First-principles data

crystal, space group, functional, result
BiCo2Nb6Sb, Pm, PBEsol, unit-cell volume (Z = 1) 177.4 Å³
Co2Ge3Si, Aem2, PET-OMat-S (machine-learned potential), unit-cell volume (24 atoms) 339.7 Å³
Zr2CsN3, P-3m1, r²SCAN, unit-cell volume 93.90 Å³; number of formula units Z 1
BaRb2H4, I-42d, r²SCAN+rVV10, unit-cell volume 585.5 Å³; number of atoms in the cell 28
Sn2ZnNi, P-3m1, PET-OMat-S (machine-learned potential), unit-cell volume 78.87 Å³; number of atoms in the cell 4
CdB2GeO6, R-3, MACE-MPA-0 (machine-learned potential), "unit-cell volume (hexagonal axes, Z = 3) 301.6 Å³"
Cu2MnSiSe4, I-42m, PBEsol, unit-cell volume 336.1 Å³; number of formula units Z 2; volume per atom 21.00 Å³
wurtzite GaSb, -, PET-OMAD-S (machine-learned potential), unit-cell volume (4 atoms) 114.0 Å³
TaPb2FeO6, C2/m, PBEsol, unit-cell volume 253.7 Å³; number of atoms in the cell 20
MgHgSe2, P3m1, r²SCAN, unit-cell volume 111.7 Å³; number of formula units Z 1
AlGa3Sc2, Fmmm, r²SCAN, unit-cell volume 843.8 Å³; number of formula units Z 8; volume per atom 17.58 Å³
ScI3O9, P63, SevenNet-0 (machine-learned potential), unit-cell volume (Z = 2) 432.6 Å³; volume per atom 16.64 Å³
Zn2Pd2Sc, P-3m1, PET-OMAD-S (machine-learned potential), unit-cell volume (5 atoms) 85.31 Å³
filled skutterudite Fe4PrP12, -, rVV10, unit-cell volume 494.7 Å³; number of atoms in the cell 34
spinel Ga2ZnO4, Fd-3m, r²SCAN, unit-cell volume (56 atoms) 577.4 Å³
α-PbO2-type GeO2, -, rigid-ion Morse (force field), unit-cell volume 112.2 Å³; number of atoms in the cell 12; volume per atom 9.348 Å³
CrB-type ScSi, Cmcm, MS1, unit-cell volume 146.3 Å³; number of atoms in the cell 8
CdCu2GeS4, Aem2, HSE06, unit-cell volume (Z = 4) 646.5 Å³; volume per atom 20.20 Å³
In2Al2NPAs2, Aem2, r²SCAN, unit-cell volume 679.4 Å³; number of formula units Z 4
Pt4NbS6Se4, P3m1, rev-vdW-DF2, unit-cell volume 295.1 Å³; number of formula units Z 1; volume per atom 19.67 Å³
Ni2Al3, I4/mmm, N12, unit-cell volume 121.7 Å³; number of atoms in the cell 10
BiCu, Pmma, rev-vdW-DF2, unit-cell volume 175.4 Å³; number of atoms in the cell 8
Mg2Na4SeS3, Amm2, SevenNet-l3i5 (machine-learned potential), unit-cell volume 523.1 Å³; number of atoms in the cell 20
TaLaSr2O6, C2/m, optB88-vdW, unit-cell volume 308.0 Å³; number of atoms in the cell 20